{"formula": "Ag2EuSiSe4", "sg": "I222", "xc": "r²SCAN+U", "Néel point [K]": 5.5, "mean-field estimate of the ordering temperature [K]": 7.3, "asymptotic Curie temperature [K]": -7.7, "magnon band width [meV]": 0.57, "maximum magnon velocity v_max [km s⁻¹]": 0.32}
{"formula": "InCu4La", "sg": "F-43m", "case": "biaxial ε∥ = -2%, (001) plane", "xc": "HSE06 hybrid DFT", "E_strained − E_unstrained [meV atom⁻¹]": 5.504, "average in-plane stress (σxx + σyy)/2 (tensile > 0) [GPa]": -2.542}
{"formula": "α-AlLiSi2O6", "xc": "r2SCAN meta-GGA", "r.m.s. amplitude of vibration of silicon parallel to the a axis at 298 K [Å]": 0.057, "r.m.s. amplitude of vibration of silicon parallel to the b axis at 298 K [Å]": 0.064, "rms thermal displacement of Si atoms parallel to c at 298 K [Å]": 0.057, "r.m.s. amplitude of vibration of oxygen parallel to the a axis at 298 K [Å]": 0.075, "r.m.s. amplitude of vibration of oxygen parallel to the b axis at 298 K [Å]": 0.085, "rms thermal displacement of O atoms parallel to c at 298 K [Å]": 0.080}
{"formula": "o-HfO2", "sg": "Pca2_1", "case": "(Zr_{Hf}–La_{Hf}) defect complex", "xc": "HSE06 hybrid DFT", "remark": "the host may rearrange around La_Hf–Zr_Hf(+2); shallow levels aren't counted", "highest stable charge state q_max [e]": 2}